Compound & Space group & Theory & Result \\
\hline
La$_2$RuSe & P4mm & r²SCAN+rVV10 & optical absorption per unit volume of a small spherical particle in water between 400 and 700 nm 18 μm²/μm³; optical absorption per unit volume of a small spherical particle in water between 700 and 1350 nm 5.9 μm²/μm³ \\
MgPtRhSc & F$\bar{4}$3m & hybrid DFT (HSE06) & computed energy band gap 0.00 eV \\